Task: estimate the r2SCAN+rVV10 result for Ba2 In1 N1 Zn1 (P2<sub>1</sub>/m, No. 11).
Answer: mean Ba Bader volume 29.6 Å³, mean Zn Bader volume 23.0 Å³, mean In Bader volume 44.2 Å³ and mean N Bader volume 18.4 Å³

Task: estimate the DFT (r2SCAN) result for Ni1 Pt4 Sb3 Sr2 (P-4m2, No. 115).
Answer: mean Sr Bader volume 18.6 Å³, mean Ni Bader volume 15.0 Å³, mean Pt Bader volume 25.3 Å³ and mean Sb Bader volume 22.2 Å³

Task: estimate the r2SCAN+rVV10 result for AgBi2F12 (P-1).
Answer: mean Ag Bader volume 14.7 Å³, mean Bi Bader volume 11.8 Å³ and mean F Bader volume 14.6 Å³

Q: What does DFT (r2SCAN) give for BaOsH9 (P63/mmc)?
A: The mean Ba Bader volume is 26.4 Å³, the mean Os Bader volume is 15.3 Å³ and the mean H Bader volume is 7.6 Å³.

Task: estimate the DFT (r2SCAN) result for O3 P1 Rb3 S1 (R3c, No. 161).
Answer: mean Rb Bader volume 27.7 Å³, mean P Bader volume 4.5 Å³, mean O Bader volume 18.6 Å³ and mean S Bader volume 38.2 Å³

Task: estimate the r2SCAN+rVV10 result for C<sub>14</sub>H<sub>11</sub>N<sub>3</sub>O<sub>4</sub> (P2<sub>1</sub>, No. 4).
Answer: mean C Bader volume 9.9 Å³, mean H Bader volume 5.4 Å³, mean O Bader volume 17.1 Å³ and mean N Bader volume 11.7 Å³

Q: What does DFT (r2SCAN) give for Au5 Ge3 Sr4 (Cm, No. 8)?
A: The mean Sr Bader volume is 18.5 Å³, the mean Au Bader volume is 28.4 Å³ and the mean Ge Bader volume is 23.5 Å³.

Q: What does DFT (r2SCAN) give for Al5 Sr2 Zn12 (R-3m, No. 166)?
A: The mean Sr Bader volume is 18.3 Å³, the mean Zn Bader volume is 18.0 Å³ and the mean Al Bader volume is 14.1 Å³.

Task: estimate the DFT (r2SCAN) result for Fe1 Ge1 Mg1 (P4/nmm, No. 129).
Answer: mean Mg Bader volume 6.2 Å³, mean Fe Bader volume 14.0 Å³ and mean Ge Bader volume 27.9 Å³

Q: What does DFT (r2SCAN) give for B4 Os3 Sc1 (Cmcm, No. 63)?
A: The mean Sc Bader volume is 9.4 Å³, the mean Os Bader volume is 15.5 Å³ and the mean B Bader volume is 7.3 Å³.

Task: estimate the DFT (r2SCAN) result for O2 Si1 (P1, No. 1).
Answer: mean Si Bader volume 2.7 Å³ and mean O Bader volume 18.9 Å³

Task: estimate the DFT (r2SCAN) result for Bi1 Hf1 Rh1 (F-43m, No. 216).
Answer: mean Hf Bader volume 15.6 Å³, mean Rh Bader volume 22.4 Å³ and mean Bi Bader volume 26.9 Å³

Task: estimate the DFT (r2SCAN) result for Pt6 Zn1 Zr1 (P4/mmm, No. 123).
Answer: mean Zr Bader volume 11.2 Å³, mean Pt Bader volume 17.1 Å³ and mean Zn Bader volume 10.1 Å³

Q: What does r2SCAN+U give for Co3 Cu4 O12 Y1 (Im-3, No. 204)?
A: The mean Y Bader volume is 11.9 Å³, the mean Cu Bader volume is 7.1 Å³, the mean Co Bader volume is 8.6 Å³ and the mean O Bader volume is 10.3 Å³.

Task: estimate the r2SCAN+rVV10 result for Cs2 O2 (Immm, No. 71).
Answer: mean Cs Bader volume 34.6 Å³ and mean O Bader volume 15.5 Å³

Q: What does DFT (r2SCAN) give for Co1 Ti1 Zr4 (P4/mcc, No. 124)?
A: The mean Zr Bader volume is 20.0 Å³, the mean Ti Bader volume is 21.3 Å³ and the mean Co Bader volume is 19.5 Å³.

Task: estimate the r2SCAN+rVV10 result for Cl6 In3 K1 Tl2 (C2/m, No. 12).
Answer: mean K Bader volume 20.6 Å³, mean Tl Bader volume 32.3 Å³, mean In Bader volume 31.0 Å³ and mean Cl Bader volume 33.4 Å³

Q: What does DFT (r2SCAN) give for Co1 Cu1 Zr2 (Fm-3m, No. 225)?
A: The mean Zr Bader volume is 15.1 Å³, the mean Co Bader volume is 19.6 Å³ and the mean Cu Bader volume is 18.2 Å³.

Task: estimate the DFT (r2SCAN) result for Ga1 In2 Pt2 (Immm, No. 71).
Answer: mean Pt Bader volume 21.8 Å³, mean In Bader volume 18.0 Å³ and mean Ga Bader volume 13.7 Å³

Q: What does DFT (r2SCAN) give for ZrPtIn2 (Cmcm)?
A: The mean Zr Bader volume is 16.8 Å³, the mean Pt Bader volume is 24.6 Å³ and the mean In Bader volume is 20.1 Å³.

Task: estimate the DFT (r2SCAN) result for Ga5 Rh3 (P-1, No. 2).
Answer: mean Rh Bader volume 17.6 Å³ and mean Ga Bader volume 13.4 Å³

Q: What does DFT (r2SCAN) give for Nb2 W1 (Fmmm, No. 69)?
A: The mean Nb Bader volume is 16.5 Å³ and the mean W Bader volume is 18.6 Å³.

Q: What does DFT (r2SCAN) give for VPtGa (Cmmm)?
A: The mean V Bader volume is 10.9 Å³, the mean Pt Bader volume is 20.0 Å³ and the mean Ga Bader volume is 12.4 Å³.

Q: What does DFT (r2SCAN) give for Co2 Ti1 V1 (P4/mmm, No. 123)?
A: The mean Ti Bader volume is 9.5 Å³, the mean V Bader volume is 10.8 Å³ and the mean Co Bader volume is 15.2 Å³.